Sr5As3H in P63/mcm | r2SCAN+rVV10 | principal EFG component Vzz at the As site: 4.38 ×10²¹ V/m² | EFG asymmetry (As): 0.63 | absolute value of eQV_zz/h at the arsenic nucleus: 33.0 MHz | position of the highest-frequency peak in the arsenic NQR spectrum: 17.5 MHz | principal EFG component Vzz at the H site: 0.046 ×10²¹ V/m² | EFG asymmetry (H): 0.00
alpha-zinc metaphosphate, indium atom occupying a zinc lattice site, in the growth that favours it most | r2SCAN with HSE06 band edges (remark: further charges may be stable) | E_f(q = +1, EF = E_VBM): -3.37 eV | E_f(q = 0, EF = E_VBM): 2.46 eV | E_f(q = -1, EF = E_VBM): 8.21 eV
Na2Cd3Cl8 in C2/m | HSE06 | calculated direct band gap: 5.07 eV | calculated Eg^SOC: 5.07 eV
SnS2O6F2 in P21/c | r2SCAN+rVV10 | monolayer electron affinity χ: 2.25 eV | out-of-plane distance between a layer's outermost nuclei: 4.47 angstrom | bulk interlayer spacing: 4.81 angstrom | min. interlayer contact length: 2.66 angstrom
hexagonal TiSe(10-10)/cubic Ac(110) | r2SCAN+rVV10 | ideal work of separation: 1.28 J m⁻² | shortest interatomic distance across the interface: 3.01 angstrom | work function of TiSe minus that of Ac: 1.14 eV
bismuth iron oxide (BiFeO3) in R3m | HSE06 | calculated direct band gap: 3.62 eV | calculated Eg^SOC: 3.54 eV
alpha-Si3N4 in P31c, interstitial Si | r2SCAN with HSE06 band edges | emission bandwidth at 300 K for electron capture by a center of charge +2: 0.60 eV
Cs2UAs2S6 in C2/m | HSE06 | calculated direct band gap: 1.99 eV | calculated Eg^SOC: 1.61 eV | calculated direct band gap with SOC: 1.75 eV
YRu2Al2B in P4/mmm | r2SCAN | principal EFG component Vzz at the Y site: -5.97 ×10²¹ V/m² | EFG asymmetry (Y): 0.00 | principal EFG component Vzz at the Ru site: 5.63 ×10²¹ V/m² | EFG asymmetry (Ru): 0.97 | absolute value of eQV_zz/h at the ruthenium nucleus: 62.7 MHz | position of the highest-frequency peak in the ruthenium NQR spectrum: 16.7 MHz
SrPb2S3 in Immm | r2SCAN+rVV10 | distance between the nearest lead and sulfur atoms: 2.98 angstrom | distance between the nearest strontium and sulfur atoms: 2.98 angstrom
Na2ScSbTe4 in P2/m | HSE06 | calculated direct gap Eg,dir: 1.587 eV
Mg2Cu2In in P4/mbm | r2SCAN | imaginary part of the dielectric constant due to interband transitions at 3 eV: 6.0 | imaginary part of the dielectric constant due to interband transitions at 5 eV: 3.0